Calculated properties

Nb₂VMo₂ (space group R3̄m)
functional: r2SCAN meta-GGA
ħω_p (intraband, unscreened): 5.95 eV
energy of the lowest plasmon mode: 11.14 eV
−ε_1/ε_2 at 633 nm: 0.17
solar-weighted absorptance of an optically thick sample: 31 %
daylight transmission at 10 nm thickness: 14 %
spectral width of the hyperbolic regime: 0.00 eV

elpasolite Cs₂NaErCl₆, Er-on-Na antisite defect (ErNa), growth conditions most conducive to defect formation
functional: r2SCAN+rVV10 with HSE06 band edges
formation energy at the VBM for charge state +2: -8.68 eV
formation energy at the VBM for charge state +1: -3.68 eV
formation energy at the VBM for charge state 0: 2.08 eV
formation energy at the VBM for charge state -1: 8.33 eV
formation energy at the VBM for charge state -2: 15.33 eV

Cs₂TiO₃ (cesium metatitanate) (space group Cmcm)
functional: r2SCAN meta-GGA
conduction-band density-of-states effective mass: 2.0 m_e
N_C (300 K): 7.1e+19 cm^-3
energy separation to the next conduction band: 0.29 eV
effective hole mass: 9.3 m_e
effective hole mass for density of states calculations: 6.7 m_e
N_V (300 K): 4.4e+20 cm^-3

FeOF (space group P42/m)
functional: r2SCAN+U
heat of formation: -2.12 eV atom⁻¹

Ag5Zn3 (space group P4/mmm)
functional: r2SCAN meta-GGA
worst-axis resistivity scaling figure of merit ρ_0 × λ: 10.1 ×10⁻¹⁶ Ω m²

Pd₇In₅ (space group C2/m)
functional: r2SCAN meta-GGA
partial DOS of Pd 4d states at E_F per eV and Pd atom: 0.22
partial DOS of In 5s states at E_F per eV and In atom: 0.085
partial DOS of In 5p states at E_F per eV and In atom: 0.36

ordered Hf₀.₅Zr₀.₅Ge (space group Pmc2₁), Ge-site As (AsGe) (next to 2 Ge, 4 Hf and 3 Zr), site fraction 1/16
functional: r2SCAN meta-GGA
a: 3.940 Å
unit-cell parameter b: 5.362 Å
unit-cell parameter c: 7.015 Å
mean distance between the dopant and its 9 nearest neighbours: 2.798 Å
relative change in volume per atom: 0.273 %

Ca₄Hf₄O₁₁ (space group Pm), at 300 kelvin
functional: r2SCAN meta-GGA
median MFP of heat-carrying phonons: 35 nm
v_median of heat-carrying phonons: 3.0 km s⁻¹
median τ of heat-carrying phonons: 9.8 ps

CaPtH₆ (space group R3̄m)
functional: r2SCAN meta-GGA
absolute value of the nuclear quadrupole coupling constant of hydrogen: 0.090 MHz
highest nuclear quadrupole resonance frequency of hydrogen: 0.072 MHz

CoPtPdNi₅ (space group P4/mmm), +0.5% uniaxial deformation along [110]
functional: SevenNet-l3i5 (machine-learned potential)
cell volume per atom: 12.2 A^3/atom

hexagonal AlN(112̄0)/tetragonal CsAuCl₃(001) interface
functional: r2SCAN+rVV10
W_sep: 0.293 J m-2
shortest distance across the interface: 2.39 Å
potential step due to the interface dipole: 1.49 eV

RbLi₂Ga₂(BO₃)₃ (space group P2/c), at 600 kelvin
functional: r2SCAN meta-GGA
90% thermal conductivity accumulation frequency at 100 nm grain size: 262 1/cm

Y₄ZrRu₂N(1 0 1̄) slab (space group C2/c)
functional: r2SCAN meta-GGA
surface energy γ: 1.41 J m-2

Sc2Cu4Be3 (space group Fmmm)
functional: r2SCAN meta-GGA
worst-axis resistivity scaling figure of merit ρ_0 × λ: 13.6 ×10⁻¹⁶ Ω m²

Sr₂ZnFeO₆ (space group Fm3̄m)
functional: r2SCAN+U
reflectance trough wavelength: 420 nm
reflectance at the dip minimum: 21 %

SrCa4O5 (space group C2/m), Cl on O's site, site 2c at 0 0 0.5
functional: r2SCAN with HSE06 band edges
remark: further charges may be stable
(0/+1) charge transition level above the VBM: 5.13 eV
(0/+1) charge transition level below the CBM: 0.03 eV

Mg₆Pt₅Ga (space group Immm)
functional: r2SCAN meta-GGA
electric field gradient V_zz at Ga: 6.34 ×10²¹ V/m²
asymmetry parameter of the electric field gradient at Ga: 0.92
absolute value of the nuclear quadrupole coupling constant of gallium: 26.2 MHz
highest nuclear quadrupole resonance frequency of gallium: 14.8 MHz

RuIrCo₄(0 1 0) slab (space group Amm2), t_film = 5.2 Å
functional: DFT (PBEsol)
workfunction: 4.69 eV

Y2Pt12Si7 (space group P-3)
functional: r2SCAN meta-GGA
elastic constant C15: 0.3 GPa

SrPdCuZn₂ (space group Imm2)
functional: r2SCAN meta-GGA
density of states at the Fermi level: 0.44 per eV per atom

hexagonal AlN(112̄0)/trigonal SrMg₂Bi₂(0001) heterointerface, lattice match 2
functional: r2SCAN+rVV10 with HSE06 band edges
valence band offset E_v(AlN) − E_v(SrMg₂Bi₂): -3.09 eV
conduction band offset E_c(AlN) − E_c(SrMg₂Bi₂): 1.99 eV

C₁₆H₆CuN₈ (space group P1̄)
functional: r2SCAN+rVV10
interband part of Im ε(ω) at a photon energy of 3 eV: 0.00
interband part of Im ε(ω) at a photon energy of 5 eV: 2.9

Ca₃RhIn (space group Fmmm)
functional: r2SCAN meta-GGA
mean Bader charge on calcium atoms: 1.25 e
mean Bader charge on rhodium atoms: -2.11 e
mean Bader charge on indium atoms: -1.63 e

Pnma Pd3B(001) on F-43m InAs(110)
functional: r2SCAN+rVV10 with HSE06 band edges
remark: this method failed a lab check: a barrier's change between two metals on one substrate
Schottky barrier to the conduction band: -0.31 eV
Schottky barrier to the valence band: 0.60 eV